Computed values

cubic NaCl (100) on cubic LiCl (100) by r2SCAN+rVV10 -> work of interfacial separation 0.194 J m⁻², d_min (film–substrate) 2.55 angstrom, interface dipole Δ 0.0345 eV
P42/mnm GeO2(101) on P21/c La2Si2O7(001) by r2SCAN+rVV10 -> work of interfacial separation 1.74 J m⁻², d_min (film–substrate) 1.83 angstrom, interface dipole Δ 0.76 eV
Heusler Co2FeGa (111) on hexagonal Mg (0001) by r2SCAN+rVV10 -> work of interfacial separation 2.72 J m⁻², d_min (film–substrate) 2.47 angstrom, V_CPD 0.609 eV
tetragonal YPO4 (100) on rhombohedral CuInO2 (01-12) by r2SCAN+rVV10 -> work of interfacial separation 1.27 J m⁻², d_min (film–substrate) 2.24 angstrom, interface dipole Δ 0.512 eV
rutile RuO2 (100) on monoclinic TaSb2 (001) by r2SCAN+rVV10 -> work of interfacial separation 3.66 J m⁻², d_min (film–substrate) 1.90 angstrom, V_CPD 2.04 eV
tetragonal MnIr (112) on monoclinic InTaO4 (110) by r2SCAN+rVV10 (remark: this method failed a lab check: work of separation) -> work of interfacial separation 2.03 J m⁻²
tetragonal Bi2O2Se (112) on tetragonal K2PdCl4 (201) by r2SCAN+rVV10 -> work of interfacial separation 0.37 J m⁻², d_min (film–substrate) 2.72 angstrom
hexagonal Pm (0001) on orthorhombic Hf3AlN (001) by r2SCAN+rVV10 -> work of interfacial separation 2.67 J m⁻², d_min (film–substrate) 2.98 angstrom, V_CPD -0.63 eV